r²SCAN+U+rVV10 shifted to the HSE06 gap gives Ca$_3$Fe$_2$O$_5$Cl$_2$ (I4/mmm) a n$_∞$ of 2.01, an electronic dielectric constant of 4.03, a RI at 589 nm of 2.07, a Δn(λ → ∞) of 0.044, a Δn(589 nm) of 0.060 and an Abbe value of 22.
r²SCAN shifted to the HSE06 gap predicts that NbVO$_5$ (Pnma) has a n$_∞$ of 2.12, an electronic dielectric constant of 4.49, a RI at 589 nm of 2.23, a Δn(λ → ∞) of 0.024, a Δn(589 nm) of 0.024 and an Abbe value of 14.